First-principles data

1. HfVGa (space group No. 74): r2SCAN+rVV10 unit cell volume 200.3 Å³, number of formula units Z 4, volume per atom 16.69 Å³